Simulation summary

Formula	Space group	Case	Method	Remark	Electron effective mass [m0]
Sr4GeSe5	I4, tetragonal	-	HSEsol	doubtful	0.40
Ba3Sc2WO9	P-3m1	-	r²SCAN+D3(BJ)	-	0.82
SnNSe	P21/c	-	r²SCAN+rVV10	-	0.22
C7H3F3O2	P21/c	-	r²SCAN+rVV10	-	5.00
ordered Hg0.4Zn0.6S0.8Se0.2	I-4m2, tetragonal	-	MGGAC	-	0.17
CuLi2AsS4	I-42m, tetragonal	-	HSE06	-	0.46
Ga3SmK3B12S12I	P6322, hexagonal	-	r²SCAN	-	1.00
Pb2TlBrCl4	C2/m, monoclinic	-	r²SCAN+rVV10	-	0.52
RaNa3As2	Immm, orthorhombic	-	r²SCAN+rVV10	-	0.36
Sc4In3N7	I4/mmm	-0.5% biaxial strain in the (001) plane	r²SCAN	-	0.34
In2Al5P7	R3m	on the lattice of Ga2Al5P7	r²SCAN	-	0.34
KCo(SO4)2	C2/m	-	r²SCAN+U	-	6.00
TaAcCeN4	Cmcm, orthorhombic	-	r²SCAN	-	2.50
C16H39NaO6Si3	R3, rhombohedral	-	r²SCAN+rVV10	-	1.30
RuOF	P42/m	-	r²SCAN	-	8.80
YPS (Y2Si2O7)	Fd-3m, cubic	uniaxial strain ε = -1% along [110]	GGA-PBEsol	doubtful	1.22
SrCoP2O8	C2/m, monoclinic	-	r²SCAN+U	-	5.80
SnZrSi2O8	I-4, tetragonal	-1.5% (001) biaxial strain	LDA	-	0.50
SnCaTeO6	P312, trigonal	-	r²SCAN	-	0.44
C15H9F3O2	P21	-	r²SCAN+rVV10	-	43.00
C10H18Br2N4S2Sn	P-1, triclinic	+2.4% [010] uniaxial strain, lateral dimensions fixed	rVV10	doubtful: the cells may differ in a second way, such as a distortion that only some of them made, so their differences needn't come from the stated change	3.54
K2HSeI	P21/m	-	LDA	-	0.30
LiSeAsS	Pm, monoclinic	-	vdW-DF2	-	0.27
RuKCs2F6	Fm-3m, cubic	-	r²SCAN	-	15.00